## C4SZr8 (P-4m2)
r²SCAN results
unit cell volume: 220.8 Å³
number of formula units Z: 1